Ti2NiPtSn2 (Pm) / r2SCAN / E_above_hull 16 meV atom⁻¹ / cohesion energy 5.11 eV/atom / density ρ 8.78 g/cc / formation enthalpy with spin-orbit coupling -0.740 eV/atom
Na3Y3TcO8 (R-3m) / r2SCAN / E_above_hull 59 meV atom⁻¹ / cohesion energy 5.74 eV/atom / density ρ 4.44 g/cc
C13H10Cl2N2PdS (P-1) / r²SCAN+rVV10 / E_above_hull 346 meV atom⁻¹ / cohesion energy 4.94 eV/atom / density ρ 2.06 g/cc
tetragonal Ruddlesden-Popper Sr3Hf2O7 (I4/mmm) / r2SCAN / E_above_hull 27 meV atom⁻¹ / cohesion energy 6.68 eV/atom / density ρ 6.89 g/cc / formation enthalpy with spin-orbit coupling -3.511 eV/atom
Ac2OS2 (P21/c) / r2SCAN / E_above_hull 0.0 meV atom⁻¹ / cohesion energy 6.15 eV/atom / density ρ 7.04 g/cc / formation enthalpy with spin-orbit coupling -2.986 eV/atom
Ag2GeS3 (Cc) / r2SCAN / E_above_hull 7 meV atom⁻¹ / cohesion energy 3.37 eV/atom / density ρ 4.79 g/cc; vs lab value: Ag2GeS3 (orthorhombic, Cmc21): density 4.82 g/cm³ (experimental)
RbTiIBr4 (C2/m) / r²SCAN+rVV10 / E_above_hull 82 meV atom⁻¹ / cohesion energy 3.28 eV/atom / density ρ 3.55 g/cc / formation enthalpy with spin-orbit coupling -1.402 eV/atom
KSrLaCl6 (P-31c) / r²SCAN+rVV10 / E_above_hull 101 meV atom⁻¹ / cohesion energy 4.35 eV/atom / density ρ 2.64 g/cc
Na3VS4 (P-421c) / r2SCAN / E_above_hull 0.0 meV atom⁻¹ / cohesion energy 3.71 eV/atom / density ρ 2.29 g/cc
AgMnPdO4 (Imma) / r²SCAN+U / E_above_hull 63 meV atom⁻¹ / density ρ 6.52 g/cc
CsK2In3Cl6 (C2/m) / r²SCAN+rVV10 / E_above_hull 97 meV atom⁻¹ / cohesion energy 3.14 eV/atom / density ρ 3.28 g/cc
LiVO(PO4) (P-1) / r²SCAN+U / E_above_hull 11 meV atom⁻¹ / density ρ 3.31 g/cc
Ba2Cu2S3 (C2/m) / r²SCAN+rVV10 / E_above_hull 83 meV atom⁻¹ / cohesion energy 4.57 eV/atom / density ρ 4.65 g/cc
CuFeF5 (P-1) / r²SCAN+U / E_above_hull 30 meV atom⁻¹ / density ρ 3.96 g/cc
K5AuO2Se (P4/mmm) / r²SCAN+rVV10 / E_above_hull 0.0 meV atom⁻¹ / cohesion energy 3.10 eV/atom / density ρ 3.36 g/cc / formation enthalpy with spin-orbit coupling -1.226 eV/atom
US4Cl (P-1) / r²SCAN+rVV10 / E_above_hull 45 meV atom⁻¹ / cohesion energy 4.39 eV/atom / density ρ 4.75 g/cc / formation enthalpy with spin-orbit coupling -1.123 eV/atom
LiCmTe2 (R-3m) / r²SCAN+rVV10 / E_above_hull 0.0 meV atom⁻¹ / cohesion energy 4.13 eV/atom / density ρ 7.19 g/cc / total moment μ_tot 0.00 μB per formula unit / formation enthalpy with spin-orbit coupling -1.414 eV/atom
Nb3SeICl6 (P3m1) / r²SCAN+rVV10 / E_above_hull 7 meV atom⁻¹ / cohesion energy 4.43 eV/atom / density ρ 4.34 g/cc / formation enthalpy with spin-orbit coupling -1.484 eV/atom
NaTlPtO4 (Imma) / r2SCAN / E_above_hull 49 meV atom⁻¹ / cohesion energy 3.90 eV/atom / density ρ 8.15 g/cc / formation enthalpy with spin-orbit coupling -1.012 eV/atom
Li4PbCrO6 (C2) / r2SCAN / E_above_hull 88 meV atom⁻¹ / cohesion energy 4.35 eV/atom / density ρ 5.39 g/cc / formation enthalpy with spin-orbit coupling -1.863 eV/atom
SrAu2(SO4)4 (C2/m) / r2SCAN / E_above_hull 0.0 meV atom⁻¹ / cohesion energy 4.23 eV/atom / density ρ 4.09 g/cc / formation enthalpy with spin-orbit coupling -1.374 eV/atom
SrTiH5 (Pnma) / r2SCAN / E_above_hull 0.0 meV atom⁻¹ / cohesion energy 3.14 eV/atom / density ρ 3.13 g/cc
C13H19F2NO5 (P-1) / r²SCAN+rVV10 / E_above_hull 190 meV atom⁻¹ / cohesion energy 4.61 eV/atom / density ρ 1.43 g/cc
low-cristobalite AlPO4 / r2SCAN / E_above_hull 8 meV atom⁻¹ / cohesion energy 5.91 eV/atom / density ρ 2.29 g/cc; vs lab value: density 2.28 g/cm³ (orthorhombic (pseudotetragonal), calculated from X-ray cell)